{"formula": "CdPbSrO2Br2", "sg": "Cm", "xc": "r2SCAN meta-GGA", "elastic modulus c11 [GPa]": 86.3, "elastic modulus c12 [GPa]": 30.1, "elastic modulus c13 [GPa]": 24.9, "elastic modulus c22 [GPa]": 68.2, "elastic modulus c23 [GPa]": 26.1, "elastic modulus c33 [GPa]": 53.4}
{"formula": "AlPd6Sb2", "sg": "P-62m", "xc": "r2SCAN meta-GGA", "elastic modulus c11 [GPa]": 221, "elastic modulus c12 [GPa]": 120, "elastic modulus c13 [GPa]": 134, "elastic modulus c33 [GPa]": 138, "elastic modulus c44 [GPa]": 57.0}
{"formula": "Ga3CoCa", "sg": "C2/m", "xc": "r2SCAN meta-GGA", "elastic modulus c11 [GPa]": 141, "elastic modulus c12 [GPa]": 47.9, "elastic modulus c13 [GPa]": 49.5, "elastic modulus c22 [GPa]": 144, "elastic modulus c23 [GPa]": 53.6, "elastic modulus c33 [GPa]": 140}
{"formula": "Ta5Si", "sg": "Cmmm", "xc": "r2SCAN meta-GGA", "elastic modulus c11 [GPa]": 291, "elastic modulus c12 [GPa]": 141, "elastic modulus c13 [GPa]": 171, "elastic modulus c22 [GPa]": 320, "elastic modulus c23 [GPa]": 172, "elastic modulus c33 [GPa]": 271}
{"formula": "Sn3RhY3", "sg": "C2/m", "xc": "r2SCAN meta-GGA", "elastic modulus c46 [GPa]": 0.8}
{"formula": "Ir2BaSi2", "sg": "P21/c", "xc": "r2SCAN meta-GGA", "elastic modulus c46 [GPa]": -2.5}
{"formula": "C10H7Br3N2O", "sg": "P-1", "xc": "r2SCAN+rVV10", "elastic modulus c44 [GPa]": 6.7, "elastic modulus c55 [GPa]": 8.0, "elastic modulus c66 [GPa]": 3.7, "elastic modulus c14 [GPa]": 1.7, "elastic modulus c15 [GPa]": 2.3, "elastic modulus c16 [GPa]": 0.5}
{"formula": "Na2Sb2C2O4F6", "sg": "C2/c", "xc": "r2SCAN meta-GGA", "elastic modulus c11 [GPa]": 69.6, "elastic modulus c12 [GPa]": 26.0, "elastic modulus c13 [GPa]": 14.6, "elastic modulus c22 [GPa]": 63.9, "elastic modulus c23 [GPa]": 14.0, "elastic modulus c33 [GPa]": 33.8}
{"formula": "Ga5AuSc6", "sg": "Cmmm", "xc": "r2SCAN meta-GGA", "elastic modulus c11 [GPa]": 157, "elastic modulus c12 [GPa]": 26.1, "elastic modulus c13 [GPa]": 82.6, "elastic modulus c22 [GPa]": 155, "elastic modulus c23 [GPa]": 81.4, "elastic modulus c33 [GPa]": 104}
{"formula": "GaAu4Ag4", "sg": "I4/mmm", "xc": "r2SCAN meta-GGA", "elastic modulus c11 [GPa]": 170, "elastic modulus c12 [GPa]": 87.6, "elastic modulus c13 [GPa]": 111, "elastic modulus c33 [GPa]": 144, "elastic modulus c44 [GPa]": 33.3, "elastic modulus c66 [GPa]": 9.3}
{"formula": "SnBaO3", "sg": "P21/c", "xc": "r2SCAN meta-GGA", "elastic modulus c11 [GPa]": 143, "elastic modulus c12 [GPa]": 81.7, "elastic modulus c13 [GPa]": 89.9, "elastic modulus c22 [GPa]": 194, "elastic modulus c23 [GPa]": 54.0, "elastic modulus c33 [GPa]": 169}
{"formula": "InPt2Sc", "sg": "Fm-3m", "xc": "r2SCAN meta-GGA", "elastic modulus c11 [GPa]": 164, "elastic modulus c12 [GPa]": 155, "elastic modulus c44 [GPa]": 72.5}
{"formula": "Ti2La2O5Se2", "sg": "C2/m", "xc": "r2SCAN meta-GGA", "elastic modulus c46 [GPa]": -5.5}
{"formula": "C10H9Cl2HgN3", "sg": "P-1", "xc": "r2SCAN+rVV10", "elastic modulus c11 [GPa]": 14.0, "elastic modulus c12 [GPa]": 13.0, "elastic modulus c13 [GPa]": 13.4, "elastic modulus c22 [GPa]": 36.3, "elastic modulus c23 [GPa]": 9.7, "elastic modulus c33 [GPa]": 19.9}
{"formula": "ordered YPt2Ga0.5Al1.5", "sg": "P-4m2", "xc": "r2SCAN meta-GGA", "elastic modulus c11 [GPa]": 155, "elastic modulus c12 [GPa]": 138, "elastic modulus c13 [GPa]": 127, "elastic modulus c33 [GPa]": 183, "elastic modulus c44 [GPa]": 55.3, "elastic modulus c66 [GPa]": 40.7}
{"formula": "Sr5Zr3F22", "sg": "P21212", "xc": "r2SCAN meta-GGA", "elastic modulus c11 [GPa]": 152, "elastic modulus c12 [GPa]": 55.7, "elastic modulus c13 [GPa]": 60.7, "elastic modulus c22 [GPa]": 117, "elastic modulus c23 [GPa]": 61.8, "elastic modulus c33 [GPa]": 94.0}